Simulation summary

Formula, Symmetry, Theory, Remark, Result, measured
Sc5Te, "P4/mmm, No. 123", r²SCAN, -, volumetric mass density 4.05 g/cc, -
Ti2SeS2, "Cmc21, No. 36", r2SCAN+rVV10, -, volumetric mass density 4.37 g/cc; formation energy with respect to competing phases -4 meV/atom; E_coh per atom 5.32 eV per atom; density of states at the Fermi energy 0.42 per eV per atom, -
Ni3In2Bi5, "C2/m, No. 12", r2SCAN+rVV10, -, volumetric mass density 10.13 g/cc; formation energy with respect to competing phases 18 meV/atom; E_coh per atom 3.35 eV per atom; density of states at the Fermi energy 0.41 per eV per atom, -
Ti3Co2BeO, Fd-3m, r²SCAN, -, volumetric mass density 6.00 g/cc; E_coh per atom 5.36 eV per atom; density of states at the Fermi energy 0.73 per eV per atom, -
NaNb3O6F3, "C2, No. 5", r²SCAN, -, volumetric mass density 4.15 g/cc; E_coh per atom 6.08 eV per atom; density of states at the Fermi energy 0.195 per eV per atom, -
AgCuPdF6, "P42nm, No. 102", r²SCAN, -, volumetric mass density 5.47 g/cc, -
Ba2BiCl, R-3m, HSE06, -, volumetric mass density 5.201 g/cc; mean nearest-neighbour distance 3.454 angstrom; cell parameter a 5.022 angstrom; c 22.76 angstrom; average nearest-neighbor distance at the 6-coordinate Cl site 3.487 angstrom, -
HfV3O9, "Ama2, No. 40", r2SCAN+U, -, volumetric mass density 3.22 g/cc; formation energy with respect to competing phases 75 meV/atom, -
Y2Zn2AsSbO2, "P4mm, No. 99", r²SCAN, -, volumetric mass density 6.080 g/cc; mean nearest-neighbour distance 2.422 angstrom; cell parameter a 4.002 angstrom; c 9.163 angstrom; average nearest-neighbor distance at the 4-coordinate Y site 2.261 angstrom, -
SrMgCl4, "I41/a, No. 88", r²SCAN, -, volumetric mass density 2.69 g/cc; formation energy with respect to competing phases 26 meV/atom; E_coh per atom 3.93 eV per atom, -
HoFe2Al, Pmma, r²SCAN, -, volumetric mass density 7.42 g/cc; formation energy with respect to competing phases -7 meV/atom; density of states at the Fermi energy 0.47 per eV per atom, -
Tb3O4F, "C2/m, No. 12", r²SCAN, -, volumetric mass density 8.50 g/cc; formation energy with respect to competing phases 36 meV/atom, -
melt-quenched amorphous GeSiTeSe (atomic ratio Ge:Si:Te:Se = 25:6:41:28), -, r2SCAN+rVV10, a learned potential made the glass, gravimetric density 4.803 g/cc; modulus of elasticity 19.929 GPa; average coordination number Z 2.643; average bond length 2.530 angstrom; formation energy -0.080 eV per atom, -
ordered Ga2Te0.75Se0.25, "Amm2, No. 38", PBEsol, -, volumetric mass density 6.211 g/cc; mean nearest-neighbour distance 2.853 angstrom; cell parameter a 6.073 angstrom; cell parameter along the b axis 6.110 angstrom; c 14.69 angstrom; average distance from the Ga site to the atoms in its nearest-neighbour shell 3.034 angstrom, -
SbTeSe3, "P21/m, No. 11", vdW-DF-cx, -, volumetric mass density 5.56 g/cc; formation energy with respect to competing phases 103 meV/atom; density of states at the Fermi energy 0.35 per eV per atom, -
melt-quenched amorphous AsS (atomic ratio As:S = 26:74), -, r2SCAN+rVV10, a learned potential made the glass, specific mass 2.71 g/cc, -
BaYCl5, "C2/c, No. 15", r²SCAN, -, volumetric mass density 3.71 g/cc; formation energy with respect to competing phases 8 meV/atom; E_coh per atom 4.58 eV per atom, -
"melt-quenched amorphous Al–Hf–Y–O (15.7 at.% Al, 13.4 at.% Hf, 8.2 at.% Y and 62.7 at.% O)", -, r2SCAN+rVV10, a learned potential made the glass, specific mass 6.23 g/cc, -
BaSr3Ca3, "R-3, No. 148", r²SCAN, -, volumetric mass density 2.37 g/cc, -
ScP3O9, "Cc, No. 9", r²SCAN, -, volumetric mass density 2.72 g/cc; formation energy with respect to competing phases -83 meV/atom; E_coh per atom 5.74 eV per atom, ScP3O9 (I-43d): density 2.53 g/cm³ (calculated from X-ray cell)
Ba2N, "R-3m, No. 166", r2SCAN+rVV10, -, volumetric mass density 4.61 g/cc; formation energy with respect to competing phases -22 meV/atom; E_coh per atom 3.72 eV per atom; density of states at the Fermi energy 0.62 per eV per atom, -
"melt-quenched amorphous Si–Mg–O–N (37.3 at.% Si, 5.1 at.% Mg, 13.2 at.% O and 44.3 at.% N)", -, r2SCAN+rVV10, a learned potential made the glass, gravimetric density 2.952 g/cc; modulus of elasticity 202.620 GPa; average cation coordination number 4.075; average bond length 1.774 angstrom; formation energy -1.462 eV per atom, -
Mg3V2O8, Cmce, r²SCAN, -, volumetric mass density 3.53 g/cc; formation energy with respect to competing phases -27 meV/atom; E_coh per atom 5.69 eV per atom, "density 3.473 g/cm³ (orthorhombic, calculated from unit cell, X-ray)"
TiV2, "I4/mmm, No. 139", r²SCAN, -, volumetric mass density 5.38 g/cc; formation energy with respect to competing phases -17 meV/atom; E_coh per atom 4.69 eV per atom; density of states at the Fermi energy 1.02 per eV per atom, -